Simulation summary

fluorite calcium fluoride, O_F; r²SCAN with HSE06 band edges; charge-state transition level (+1/+2) referenced to the VBM 0.69 eV; charge-state transition level (+1/+2) under the CBM 8.76 eV; charge-state transition level (0/+1) referenced to the VBM 1.88 eV; charge-state transition level (0/+1) under the CBM 7.57 eV; charge-state transition level (-1/0) referenced to the VBM 4.16 eV; charge-state transition level (-1/0) under the CBM 5.29 eV
Zr2Mn2Sn (Cmmm, #65); r²SCAN; ⟨q_Bader⟩(Zr) 1.09 e; ⟨q_Bader⟩(Mn) -0.56 e; ⟨q_Bader⟩(Sn) -1.06 e
CaPdZnSi2 (I-4m2); r²SCAN; reflectance dip wavelength 670 nm; reflectance at the dip minimum 36 %
ScZrSn (P4/nmm, #129); r²SCAN; average atomic basin volume of scandium from Bader analysis 13.5 Å3; average atomic basin volume of zirconium from Bader analysis 20.3 Å3; average atomic basin volume of tin from Bader analysis 37.6 Å3